Compound; Symmetry; Functional; Result
MgCrVO₄; Imma; DFT-HSE06; unit cell volume (Z = 4) 292.9 Å³
A15 Mo3Pt; Pm-3n; PET-MAD-S 1.6 (machine-learned potential); "unit cell volume 124.0 Å³; number of formula units Z 2; volume per atom 15.50 Å³"